DFT results

LaAg2Al (P6_3/mmc)
functional: r²SCAN
occupation n_3p per Al atom: 2.6
band center ε_3p − EF of occupied Al states: -2.21 eV

KAg3ZnC6N6 (P312), on the lattice of KAg3CdC6N6
functional: HLE16
calculated Eg^dir: 4.742 eV

MgCd2Te3 (Cc)
functional: HSE06 with independent particles, at long wavelengths
long-wavelength birefringence in the independent-particle approximation with HSE06 bands: 0.004
n(0) (HSE06, IPA): 2.46

HfRuIrAl (F-43m)
functional: r2SCAN+SOC
remark: The undoped crystal's own electrons and holes change the coefficient by 10 μV/K or more up to 10¹⁹ per cm³ at 300 K, up to 10¹⁹ at 600 K and up to 10²⁰ at 900 K, and the second set's often at heavier doping and lower temperature too. Those values, of which some even have their sign reversed, hang on the gap, and on giving electrons and holes the same relaxation time. HSE06 gives these bands a gap of 0.49 eV
300 K thermoelectric power (TEP) without doping: -6 uV/K
600 K thermoelectric power (TEP) without doping: -28 uV/K
900 K thermoelectric power (TEP) without doping: -20 uV/K

Li2Au2SeS (C2/m), +0.5% equibiaxial strain in (010)
functional: PBE0
calculated band gap Eg: 2.61 eV

Cu5Sn2S7 (C2), (001) facet, top layer half a layer of Cu, then S
functional: r²SCAN
E_surf: 0.53 J/m2

HgCr2O4 (I4_1/amd)
functional: r²SCAN
a-axis length: 6.160 angstrom
c-axis length: 8.622 angstrom
density: 7.484 g/cm3
nearest-neighbor distance averaged over all atoms: 2.033 angstrom
shortest Hg–neighbor distance in the first coordination shell: 2.192 angstrom
longest Hg–neighbour distance in the first coordination sphere: 2.192 angstrom
experiment: HgCr2O4 (cubic F, Fd-3m): density = 7540 kg/m³

Cu(001) on In2O3(01−12) (corundum structure)
functional: r2SCAN+rVV10
remark: this method failed a lab check: a work of adhesion's change between two substrates
reversible work per unit area to separate the interface into two free surfaces: 1.79 J/m2
metal–substrate work of adhesion Wa (not exceeding 2σ_metal): 1.79 J/m2
equilibrium wetting angle θeq: 96.4 deg

Zr2Pd2GaBi (I-42d)
functional: r2SCAN shifted to the HSE06 gap
calculated onset energy in excess of the band gap Eg: 0.35 eV
photon energy hν at the 10 per micron onset of direct absorption: 1.45 eV
absorption coefficient at 589 nm from direct transitions: 45 per μm
ideal solar cell efficiency for a 0.5 μm thick absorber with direct absorption only: 16.5 %

Pb2TeO5 (C2/c)
functional: r²SCAN
b-axis electron effective mass: 0.41 mₑ
me* at 9° from the ab-plane normal: 0.45 mₑ
electron effective mass at 9° from the a axis: 0.75 mₑ

La2CoGaO6 (R-3), at 300 K
functional: r2SCAN+U
phonon thermal conductivity: 3.3 W/m·K
lattice thermal conductivity κl in the absence of isotopic disorder: 3.3 W/m·K
lattice thermal conductivity at a grain size of 100 nm: 2.9 W/m·K
phononic thermal diffusivity: 1.1 mm²/s
constant-volume heat capacity: 2.90 MJ/(m³ K)
specific-heat-weighted anharmonic phonon linewidth in percent of frequency: 3.0

Ti2NbPt (P4_2/mmc)
functional: r²SCAN
modulus of the niobium nuclear quadrupole coupling e²Qq/h: 96.6 MHz
highest-frequency Nb NQR line: 16.1 MHz

Ti6InSn (Pmm2), 1 + 1 superlattice
functional: r²SCAN
density: 6.018 g/cm3
nearest-neighbor distance averaged over all atoms: 2.837 angstrom
a-axis length: 4.779 angstrom
cell parameter along the b axis: 5.706 angstrom
c-axis length: 5.270 angstrom
average nearest-neighbor distance around In (CN = 12): 2.951 angstrom

Ca2MgPt2In3 (Cm)
functional: r²SCAN
shear modulus of elasticity: 25.3 GPa
E-modulus: 67.5 GPa
transverse contraction ratio: 0.34
density: 7.71 g/cm3
bulk modulus (K): 67.9 GPa
universal anisotropy index A^U: 2.5

CdZn3Se4 (P-43m), In on Cd's site, in the growth that favours it most
functional: r2SCAN with HSE06 band edges
defect formation energy at the valence band maximum (q = +1): -1.30 eV
defect formation energy at the valence band maximum (q = 0): 0.78 eV

double perovskite Ba2TmNbO6, K_{Ba} center, in the growth limit that most favours this defect
functional: r2SCAN with HSE06 band edges
formation energy ΔEf with the Fermi level at the center of the bandgap: -0.40 eV